Computed values

1. HK$_2$NaTe (P4/mmm): r2SCAN+rVV10 shifted to the HSE06 gap refractive index at long wavelengths 1.98, electronic permittivity 3.91, refractive index at 589 nm 2.09, birefringence at long wavelengths 0.079, birefringence at 589 nm 0.115, onset of direct absorption at 1 per μm 3.45 eV
2. Ca$_3$O$_6$W (R$\bar{3}$), O vacancy, on the 18f position with (x, y, z) = (0.03, 0.19, 0.4): r2SCAN with HSE06 band edges (remark: further charges may be stable) zero phonon line (hole capture at charge +1) 3.36 eV, mean phonon energy (hole capture at charge +1) 57 meV, emission peak if radiative (hole capture at charge +1) 2.09 eV
3. FePdPt$_2$ (P4/mmm): DFT (r2SCAN) formation energy -0.26 eV/atom
4. Rb3YbF6 (P21/c): DFT (r2SCAN) computed least direct gap 1.23 eV, computed band gap with spin-orbit coupling 0.90 eV